DFT results

- PrPS [Pnma, #62], calculated at 300 K: DFT-r2SCAN lattice thermal conductivity (a) 6.0 W/(m K), lattice thermal conductivity (b) 8.2 W/(m K), lattice thermal conductivity (c) 3.3 W/(m K)
- Pt2AgSe3 [P-3m1, #164], calculated at 300 K: DFT-r2SCAN lattice thermal conductivity (a) 2.8 W/(m K), lattice thermal conductivity (b) 2.8 W/(m K), lattice thermal conductivity (c) 0.72 W/(m K)
- ordered InSe0.75S0.25 [P6_3mc, #186], calculated at 600 K: r2SCAN+rVV10 lattice thermal conductivity 3.3 W/(m K), isotopically pure lattice thermal conductivity 3.3 W/(m K), lattice thermal conductivity in 100 nm grains 2.3 W/(m K), lattice thermal diffusivity 2.3 mm²/s, isochoric heat capacity 1.42 MJ/(m³ K), heat capacity weighted anharmonic linewidth percent of frequency 2.1
- stannite HgCu2SiTe4, calculated at 300 K: r2SCAN+rVV10 lattice thermal conductivity (a) 2.8 W/(m K), lattice thermal conductivity (b) 2.8 W/(m K), lattice thermal conductivity (c) 2.0 W/(m K)
- perovskite TiNdO3, calculated at 300 K: r2SCAN+U lattice thermal conductivity (a) 5.4 W/(m K), lattice thermal conductivity (b) 5.8 W/(m K), lattice thermal conductivity (c) 6.3 W/(m K)
- YCe2Rb3Te6 [C2/m, #12], calculated at 600 K: r2SCAN+rVV10 lattice thermal conductivity 1.2 W/(m K), isotopically pure lattice thermal conductivity 1.2 W/(m K), lattice thermal conductivity in 100 nm grains 1.0 W/(m K), lattice thermal diffusivity 1.1 mm²/s, isochoric heat capacity 1.06 MJ/(m³ K), heat capacity weighted anharmonic linewidth percent of frequency 3.5
- CoLa3O6 [Cmc2_1, #36], calculated at 300 K: r2SCAN+U lattice thermal conductivity 2.8 W/(m K), isotopically pure lattice thermal conductivity 2.8 W/(m K), lattice thermal conductivity in 100 nm grains 2.0 W/(m K), lattice thermal diffusivity 1.3 mm²/s, isochoric heat capacity 2.20 MJ/(m³ K), heat capacity weighted anharmonic linewidth percent of frequency 2.8
- IrCs4O4 [C2/m, #12], calculated at 300 K: DFT-r2SCAN lattice thermal conductivity (a) 0.77 W/(m K), lattice thermal conductivity (b) 1.2 W/(m K), lattice thermal conductivity (c) 0.79 W/(m K)
- In2ZnSeS3 [P1, #1], calculated at 300 K: r2SCAN+rVV10 lattice thermal conductivity (a) 6.0 W/(m K), lattice thermal conductivity (b) 6.0 W/(m K), lattice thermal conductivity (c) 7.1 W/(m K)
- calcium selenate (CaSeO4) [Cmce, #64], calculated at 300 K: DFT-r2SCAN lattice thermal conductivity 3.7 W/(m K), isotopically pure lattice thermal conductivity 3.8 W/(m K), lattice thermal conductivity in 100 nm grains 3.0 W/(m K), lattice thermal diffusivity 1.7 mm²/s, isochoric heat capacity 2.22 MJ/(m³ K), heat capacity weighted anharmonic linewidth percent of frequency 2.4
- TiBa2Se4 [P2_1/m, #11], calculated at 600 K: r2SCAN+rVV10 lattice thermal conductivity (a) 0.45 W/(m K), lattice thermal conductivity (b) 0.44 W/(m K), lattice thermal conductivity (c) 0.55 W/(m K)
- ordered MgSe0.75S0.25 [Pmn2_1, #31], calculated at 300 K: r2SCAN+rVV10 lattice thermal conductivity 11 W/(m K), isotopically pure lattice thermal conductivity 12 W/(m K), lattice thermal conductivity in 100 nm grains 5.5 W/(m K), lattice thermal diffusivity 7.6 mm²/s, isochoric heat capacity 1.50 MJ/(m³ K), heat capacity weighted anharmonic linewidth percent of frequency 0.85